Computed values

crystal  functional  remark  calculated band gap excluding tail states [eV]
amorphous Ge20Si9S71  r2SCAN+D3  a learned potential made the glass  2.453
amorphous Ge–Te–Se (15 at.% Ge, 16.1 at.% Te and 68.8 at.% Se)  HSE  a learned potential made the glass  1.99